Simulation summary

Calculations on PbSnO3 (lead metastannate) in #140 with AM05 yield a unit-cell volume of 276.1 Å³ and a number of formula units Z of 4.

Calculations on Y3Au2Ag3 in #189 with PET-OMat-S (machine-learned potential) yield a unit-cell volume of 184.3 Å³ and a number of formula units Z of 1.

With PET-OMat-S (machine-learned potential), we obtain for Rh2AgCu3 in #123 a unit-cell volume of 81.91 Å³, a number of formula units Z of 1 and a volume per atom of 13.65 Å³.

Calculations on Sr4H4Br3Cl in #107 with GGA-PBE yield a unit-cell volume of 522.6 Å³, a number of formula units Z of 2 and a volume per atom of 21.77 Å³.